DD-RSH-CAM run on RbBaScSi₃O₉ [P2₁/c], F replacing O, site 4e at 0.1 0.71 0.0 finished: (1+/1−) charge transition level above the VBM = 6.92 eV, (1+/1−) charge transition level below the CBM = 1.79 eV